Calculated properties

| Crystal | Space group | Method | Result |
|---|---|---|---|
| Ti2W3 | R-3m | r²SCAN+SOC | unit cell volume (hexagonal axes, 15 atoms) 239.1 Å³; volume per atom 15.94 Å³ |
| ordered CsI0.25Br0.75 | Pm-3m, No. 221 | PET-OMat-S (machine-learned potential) | unit cell volume (8 atoms) 428.0 Å³; volume per atom 53.50 Å³ |
| Mg2Sc3Hf | P4/mmm | SOGGA | unit cell volume 135.9 Å³; number of formula units Z 1 |
| elemental silicon | - | LDA | volume of the conventional unit cell (8 atoms) 156.6 Å³; volume per atom 19.57 Å³ |
| Hf2ZrPbSe8 | P3m1, No. 156 | r²SCAN+D3(BJ) | unit cell volume 312.1 Å³; number of atoms in the cell 12 |
| ScSI | Pmmn, No. 59 | r²SCAN+rVV10 | volume of the conventional unit cell (Z = 2) 176.8 Å³; volume per atom 29.47 Å³ |
| scandium zirconate | P-1, No. 2 | r2SCAN | unit-cell volume 446.1 Å³; number of atoms in the cell 38 |
| ammonium fluoride | P63mc, No. 186 | optB86b-vdW | unit-cell volume (Z = 2) 123.0 Å³ |
| Mg3Y3PtCu2 | P-62m, No. 189 | LDA | volume of the unit cell 180.3 Å³; number of atoms in the cell 9 |
| CsCl-type ScAl | - | PBE | unit cell volume (2 atoms) 38.50 Å³ |
| pyrochlore Er2V2O7 | - | r2SCAN | volume of the unit cell (Z = 8) 978.6 Å³; volume per atom 11.12 Å³ |
| BaAg2HfSe4 | I222 | r²SCAN-L | conventional cell volume 455.1 Å³; number of formula units Z 2 |
| PbZn2PSb | P4mm, No. 99 | PBE | unit-cell volume 129.8 Å³; number of formula units Z 1 |
| In3GaSe4 | R3m, No. 160 | PET-OMAD-S+D3(BJ) (machine-learned potential) | conventional cell volume (hexagonal axes) 627.8 Å³; number of formula units Z 3 |
| TiAl3N4 | Pm-3m, No. 221 | r2SCAN | cell volume (Z = 1) 69.32 Å³; volume per atom 8.665 Å³ |
| Ba(AsF6)(BF4) | Pnma, No. 62 | r2SCAN | volume of the unit cell 797.7 Å³; number of formula units Z 4 |
| AgCd2GaTe4 | I-4, No. 82 | HSE06 | unit-cell volume 529.1 Å³; number of formula units Z 2 |
| La2V2C3 | C2/m, No. 12 | PBEsol | volume of the conventional unit cell (14 atoms) 217.4 Å³ |
| Sm2CoAlO6 | P21/c | r²SCAN+U | conventional cell volume (Z = 2) 210.0 Å³; volume per atom 10.50 Å³ |
| Ga4C3 | R-3m | PET-OMAD-S (machine-learned potential) | unit-cell volume (hexagonal axes) 259.3 Å³; number of atoms in the cell 21 |
| ordered Al0.25In0.75N | Pm-3m, No. 221 | PBE | unit cell volume 96.66 Å³; number of atoms in the cell 8 |
| PbReF6 | R-3m, No. 166 | r2SCAN | volume of the unit cell (hexagonal axes) 332.4 Å³; number of atoms in the cell 24 |
| nickel disulphide | P63mc, No. 186 | rVV10 | cell volume 100.8 Å³; number of formula units Z 2 |
| HfNiCuIn | F-43m, No. 216 | HSEsol | volume of the conventional unit cell (16 atoms) 243.0 Å³; volume per atom 15.19 Å³ |
| La2Al4Sn3Si | Amm2, No. 38 | HSE06 | volume of the conventional unit cell 471.4 Å³; number of formula units Z 2 |
| TiAgAu | I4mm | PBEsol | unit cell volume (Z = 2) 98.48 Å³ |
| CsKHgO2 | I4mm | AM05 | cell volume (10 atoms) 246.6 Å³ |
| NaY3S3TeSe | P-6 | SevenNet-0 (machine-learned potential) | conventional cell volume (9 atoms) 355.4 Å³; volume per atom 39.49 Å³ |
| CdPb3Zn4Se8 | P3m1, No. 156 | PET-OMAD-S (machine-learned potential) | unit-cell volume 446.0 Å³; number of formula units Z 1 |
| BaCa26(O2)27 | I4/mmm | r2SCAN | volume of the conventional unit cell 1972 Å³; number of formula units Z 2 |
| FeB-type titanium monosilicide | Pnma, No. 62 | PET-OMat-S (machine-learned potential) | unit cell volume 119.6 Å³; number of atoms in the cell 8 |
| BeZnTeS | Pm, No. 6 | SG4 | volume of the unit cell (Z = 2) 162.9 Å³ |